First-principles data

compound & symmetry & case & functional & result \\
\hline
tetragonal CoNb$_{2}$Pt & P4/mmm, no. 123 & - & r²SCAN & DOS at the Fermi level 0.78 per eV per atom \\
monoclinic MoTa$_{5}$ & C2/m, no. 12 & - & r²SCAN & width of the hyperbolic region 0.00 eV; mean ε2 over 800–2500 nm (interband only, no Drude term) 30 \\
BaTaF7 & Pa-3 & (100) surface, ending in F over F, F (out of TaF), F, Ta (out of TaF) and F, from the bulk band edges & HSE & surface ionisation energy 12.19 eV \\
orthorhombic ordered RaTe$_{0.75}$Se$_{0.25}$ & Cmmm, no. 65 & - & r2SCAN+rVV10 & E_above_hull 14 meV/atom; cohesive energy (E$_{coh}$) 4.16 eV per atom; calculated density 6.30 g/cm3; spin-orbit-corrected formation energy per atom -2.041 eV per atom \\
tetragonal CHfInZr$_{2}$ & P4/mmm, no. 123 & - & r²SCAN & ε$_{2}$ at 0.5 eV excluding the intraband (Drude) term 12; ε$_{2}$ at 0.75 eV excluding the intraband (Drude) term 20; ε$_{2}$ at 1 eV excluding the intraband (Drude) term 19; ε$_{2}$ at 1.25 eV excluding the intraband (Drude) term 16; ε$_{2}$ at 1.5 eV excluding the intraband (Drude) term 14; ε$_{2}$ at 2 eV excluding the intraband (Drude) term 15 \\
CuMg14ZnO16 & P4/mmm & - & r²SCAN & VB1–VB2 splitting in the spin channel of the VBM 0.62 eV \\
tetragonal Pt$_{4}$Sc$_{5}$Sn & P4/mmm, no. 123 & +0.8% uniaxial strain along [100] & vdW-DF-cx & density of states N(E) averaged over approximately E$_{F}$ ± 0.2 eV 0.644 states/eV per atom \\
orthorhombic Ag$_{2}$CuZn$_{6}$ & Cmmm, no. 65 & - & r²SCAN & width of the hyperbolic region 0.00 eV; mean ε2 over 800–2500 nm (interband only, no Drude term) 40 \\
Rb4YNp3S8 & R-3m & - & r2SCAN+rVV10 shifted to the HSE06 gap & long-wavelength refractive index 2.34; high-frequency dielectric constant ε$_{∞}$ 5.49; n(589 nm) 2.59; birefringence Δn at long wavelengths 0.354; Δn at 589 nm 0.521; direct optical absorption onset E$_{onset}$ at 1 μm⁻¹ 1.54 eV \\
tetragonal Ba$_{3}$In$_{2}$O$_{6}$ & I4/mmm, no. 139 & +1.5% shear strain between [110] and [001] & r²SCAN & lowest optical phonon frequency at Γ (imaginary shown as negative) 59.85 1/cm \\
Sc2NiRhIn4 & Amm2 & - & r²SCAN & plasma frequency 3.84 eV; Fermi velocity v$_{F}$ (rms) 4.53 ×10⁵ m/s; figure of merit ρ$_{0λ}$ 16.0 ×10⁻¹⁶ Ω m²; lowest free-carrier plasma energy 3.34 eV; largest principal plasma frequency 4.32 eV; electrical resistivity times electron mean free path (ρ·λ) for transport along the best axis 13.4 ×10⁻¹⁶ Ω m² \\
monoclinic BrCl & P2$_{1}$/c, no. 14 & - & PET-OMAD-S+D3(BJ) (machine-learned potential) & lowest optical phonon frequency at Γ (imaginary shown as negative) 11.79 1/cm \\
half-Heusler GePtTi & F$\bar{4}$3m, no. 216 & -0.75% uniaxial strain along [110] & mBEEF & volume 17.2 Å³/atom \\
rhombohedral Nb$_{2}$Ni$_{3}$P$_{4}$ & R$\bar{3}$m, no. 166 & - & r2SCAN+rVV10 & calculated density 6.29 g/cm3; cohesive energy (E$_{coh}$) 5.45 eV per atom; density of states at the Fermi level 0.509 per eV per atom \\
La3MgZn4 & R-3m & - & r²SCAN & La-5d N(E$_{F}$) per eV per La atom 1.22; La-4f N(E$_{F}$) per eV per La atom 0.13; Zn-3d N(E$_{F}$) per eV per Zn atom 0.013 \\
Ca2SnAs2 & P4/mbm & - & r2SCAN+rVV10 & ε$_{2}$ at 3 eV excluding the intraband (Drude) term 15; ε$_{2}$ at 5 eV excluding the intraband (Drude) term 6.8 \\
tetragonal Nb$_{6}$PdW & I4/mmm, no. 139 & - & r²SCAN & shear modulus 62.9 GPa; Young's modulus (Y) 171 GPa; Poisson's ratio (μ) 0.36; calculated density 10.1 g/cm3; B 198 GPa; universal anisotropy factor A$_{U}$ 0.04 \\
monoclinic FeLiO$_{4}$Si & Pc, no. 7 & - & r2SCAN+U & AFM ordering temperature (T$_{N}$) 16 K; mean-field transition temperature T$_{MF}$ 27 K; Curie-Weiss temperature θ$_{CW}$ -25 K; magnon band width 2.8 meV; fastest spin-wave speed 2.1 km/s; slowest spin-wave velocity v$_{sw}$ 0.36 km/s \\
tetragonal Cs$_{3}$H$_{5}$Pt & P4/mbm, no. 127 & Rb-on-Cs substitution (Rb$_{Cs}$) (14-fold site), 1 in 12 & HSE & ΔE$_{sub}$ 0.15 eV \\
SrLa5Ag6 & - & (010) film, about 8 Å thick ({110} on the underlying cubic axes) & GGA-PBEsol & vacuum work function 2.99 eV \\
Cd2HgSSe2 & I-4m2 & (100) surface, 6.4 Å film & GGA-PBEsol & surface EA 4.37 eV \\
orthorhombic F$_{8}$GaHgNa$_{2}$ & Cmmm, no. 65 & - & r²SCAN & volume 13.6 Å³/atom \\
monoclinic KMnF$_{4}$·H$_{2}$O & C2/c, no. 15 & - & r2SCAN+U & electron effective mass for density of states calculations 15 m₀; conduction band effective density of states N$_{c}$ at 300 K 1.4e+21 cm⁻³; energy separation to the next conduction band of the same spin 0.00 eV; energy separation to the opposite-spin conduction band minimum 0.05 eV; hole effective mass 24 m₀; hole density-of-states effective mass 14 m₀ \\
(11$\bar{2}$0) rhombohedral AuF$_{6}$Ru surface & R$\bar{3}$, no. 148 & top layer F, then F, from the bulk band edges & HSE & surface EA 6.75 eV \\